| Formula | Space group | Case | Method | Remark | Result | lab value |
|---|---|---|---|---|---|---|
| Al1 In1 O3 | P63/mmc | O vacancy defect, 4f site at (1/3, 2/3, 0.09), at the chemical potential limit minimizing the defect formation energy | r²SCAN with HSE06 band edges | further charges may be stable | formation energy in the +2 charge state with the Fermi level at the valence band maximum -3.33 eV; formation energy in the +1 charge state with the Fermi level at the valence band maximum -0.90 eV; formation energy in the 0 charge state with the Fermi level at the valence band maximum 1.87 eV | - |
| Br5 Co1 Cs3 | I4/mcm | (110)-oriented surface, terminated by half a layer of Cs2Br2 over Cs | r²SCAN+U+rVV10 | - | out-of-plane displacement of outer cesium atoms (positive away from the slab centre) -0.30 Å; out-of-plane displacement of outer bromine atoms (positive away from the slab centre) 0.12 Å | - |
| Li1 Mn1 O4 V1 | Cmcm | - | r²SCAN+U | - | splitting between the top valence band and the next same-spin band 0.00 eV | - |
| Br5 Hf1 I1 K2 | I4mm | constrained to the Tl2HfBr5I lattice | HSE | - | computed minimum direct energy gap 3.694 eV; median optical transition energy 8.679 eV | - |
| Co1 Mn1 Ni2 | I4/mmm | - | r²SCAN | - | NN Co–Ni separation 2.51 Å; NN Mn–Ni separation 2.51 Å | - |
| Al4 Rh1 Ru3 | I4/mmm | (100)-oriented surface, 10.5 Å slab | HSE | doubtful: it includes the strain energy of another functional's geometry | surface energy 2.51 J m-2 | - |
| melt-quenched amorphous InGaZnO4 | - | Ni on the In site | HSE | this method missed its lab check; a learned potential made the glass; often inside a band | SD of vertical charge transition level from E_VBM across defect sites (q: 0 → -1) 0.27 eV | - |
| C1 Ga8 | C2/c | - | r²SCAN | - | net spin moment 0.00 μ_B/atom | - |
| crystalline TiZrN2/amorphous HfO2 | - | - | r²SCAN | a learned potential made the glass | metal work function after separation from the dielectric 2.461 eV; unrelaxed W_ad 2.073 J m-2 | - |
| Co2FeSi | Fm-3m | - | revTPSS | - | net spin moment 1.40 μ_B/atom | saturation moment per atom = 1.48 μB (full Heusler) |
| Cu1 Ge4 Pt3 Y2 | P-4m2 | - | r²SCAN | - | average QTAIM atomic volume of Y 15.6 Å3; average QTAIM atomic volume of Pt 23.7 Å3; average QTAIM atomic volume of Cu 14.1 Å3; average QTAIM atomic volume of Ge 16.2 Å3 | - |
| Ga4 Ir1 La2 Pt3 | P-4m2 | - | r²SCAN | - | bulk modulus B 134 GPa | - |
| Ag2 Au1 S4 Sn1 | I-42m | - | r²SCAN | - | EFG V_zz (Ag) -2.83 ×10²¹ V/m²; EFG asymmetry parameter η at the Ag site 0.00; EFG V_zz (Sn) 0.48 ×10²¹ V/m²; EFG asymmetry parameter η at the Sn site 0.00; EFG V_zz (S) 9.99 ×10²¹ V/m²; EFG asymmetry parameter η at the S site 0.61 | - |
| Al4 Ca1 Fe1 | Pmma | - | r²SCAN | - | ħω_p 2.50 eV; rms Fermi velocity ⟨v_F²⟩^(1/2) 3.88 ×10⁵ m/s; ρλ 32.5 ×10⁻¹⁶ Ω m²; ħω_p,min 1.51 eV; ħω_p (max) 3.39 eV; product of bulk resistivity and mean free path (ρ_0λ) along the optimal axis 16.9 ×10⁻¹⁶ Ω m² | - |
| Ta4 W1 | R-3m | -3% uniaxial strain parallel to [11-20] | EAM (force field) | - | softest optical mode frequency at q = 0 (negative if unstable) 111.4 cm-1 | - |
| GaSb–In0.8125Ga0.1875As0.6875Sb0.3125 heterointerface (substrate: GaSb(001)) | - | - | HSE06 with spin–orbit coupling | - | conduction-band offset (In0.8125Ga0.1875As0.6875Sb0.3125 minus GaSb) -0.752 eV; valence-band offset (GaSb minus In0.8125Ga0.1875As0.6875Sb0.3125) 0.268 eV; computed bandgap of GaSb 0.589 eV; computed bandgap of In0.8125Ga0.1875As0.6875Sb0.3125 0.105 eV | - |
| Ac1 Ba2 K1 O4 | P2/m | - | r²SCAN with spin–orbit coupling | - | VB spin splitting 0.00 meV; linear-in-k valence-band spin-splitting parameter 0.00 eV Å; spin splitting of the conduction band 0.00 meV; linear spin-splitting coefficient of the conduction band 0.00 eV Å | - |
| Ge2 Pd1 Ru1 Sr1 | I-4m2 | - | r²SCAN | - | absolute value of the nuclear quadrupole coupling constant of ruthenium 34.7 MHz; highest NQR transition frequency for Ru 10.4 MHz; EFG V_zz (Pd) 2.96 ×10²¹ V/m²; EFG asymmetry parameter η at the Pd site 0.00; absolute value of the nuclear quadrupole coupling constant of palladium 47.2 MHz; highest NQR transition frequency for Pd 14.2 MHz | - |
| Mn1 Pt3 Te8 | R-3m | - | r²SCAN with spin–orbit coupling | - | m_L(Mn) with spins along the c direction 0.037 Bohr magnetons; local orbital moment on Mn for spin quantisation along the a axis 0.039 Bohr magnetons | - |
| YRh6Ge4 | P-6m2 | - | r²SCAN | - | modulus of rigidity 82.6 GPa; Young's modulus 218 GPa; Poisson ratio 0.32; crystallographic density D_x 9.80 g cm⁻³; K 197 GPa; universal anisotropy index (5G_V/G_R + K_V/K_R − 6) 0.14 | - |
| Cu1 In3 P2 S2 | P-4m2 | - | HSE06 with spin–orbit coupling | - | intrinsic carrier concentration n_i at T = 600 K 1.3e+15 per cm³; intrinsic carrier concentration n_i at T = 900 K 7e+16 per cm³ | - |
| TiGa2 | Cmmm | +2.4% uniaxial strain along [010], other dimensions held | r²SCAN-L | - | DOS near E_F (about ±0.2 eV) 0.441 states/eV per atom | - |
| farringtonite magnesium orthophosphate | - | - | r²SCAN | - | Pugh's ratio B/G 1.79; compressional wave velocity 7.20 km s⁻¹; transverse speed of sound 4.07 km s⁻¹; mean acoustic wave velocity 4.53 km s⁻¹; Debye temperature (Θ_D) 586 K; minimum phonon thermal conductivity 1.6 W m⁻¹ K⁻¹ | - |
| C1 Ge2 Ti2 Y2 | I4/mmm | - | r²SCAN | - | ħω_p 2.18 eV; rms Fermi velocity ⟨v_F²⟩^(1/2) 3.05 ×10⁵ m/s; ρλ 35.0 ×10⁻¹⁶ Ω m²; ħω_p,min 2.12 eV; ħω_p (max) 2.30 eV; product of bulk resistivity and mean free path (ρ_0λ) along the optimal axis 33.3 ×10⁻¹⁶ Ω m² | - |